Simulation summary

LiO₁₃V₈ [P1] by PBE+U => unit-cell volume 258.7 Å³, number of atoms in the cell 22
AgGaMg₂Te₄ [I4̄] by r²SCAN+rVV10 => unit-cell volume 508.6 Å³, number of formula units Z 2
LiYO2 [R-3m] by DFT-r2SCAN => unit-cell volume (hexagonal axes, Z = 3) 146.4 Å³
HfPt₂ [I4/mmm] by PET-OMat-S (machine-learned potential) => unit-cell volume 104.2 Å³, number of atoms in the cell 6
Al₂B₅InN₈ [P3m1] by vdW-DF2 => unit-cell volume 194.9 Å³, number of formula units Z 1
Ba₂CrO₅SV [I4mm] by DFT-HSE06 (remark: not the ground state) => unit-cell volume (Z = 2) 280.5 Å³
H₃Se₂ [P1] by rev-vdW-DF2 => unit-cell volume 168.3 Å³, number of atoms in the cell 10, volume per atom 16.83 Å³
BaSrCuO2Se [I4/mmm] by DFT-HSE06 => unit-cell volume (Z = 4) 455.5 Å³, volume per atom 18.98 Å³
PbSiC2 [P63mc] by DFT-PBE => unit-cell volume 114.8 Å³, number of formula units Z 2, volume per atom 14.35 Å³
ordered Ga₀.₂Al₀.₈P [I4̄] by DFT-r2SCAN => unit-cell volume (20 atoms) 410.1 Å³
SiTaW [P3m1] by DFT-r2SCAN => unit-cell volume 49.68 Å³, number of formula units Z 1
MnZn [Pm-3m] by DFT-PBE (remark: not the ground state) => unit-cell volume (2 atoms) 26.64 Å³
Al₂AsGa₂Sb₃ [R3m] by DFT-PBE => unit-cell volume (hexagonal axes, 24 atoms) 683.7 Å³
Cd₃Mg [P6̄m2] by RPBE => unit-cell volume 92.56 Å³, number of formula units Z 1
As₇Lu₂SbSc₆ [Imm2] by DFT-PBEsol => unit-cell volume (32 atoms) 671.9 Å³, volume per atom 21.00 Å³
Au₂Ge₂ScY [P3m1] by MACE-MPA-0 (machine-learned potential) => unit-cell volume (Z = 1) 120.5 Å³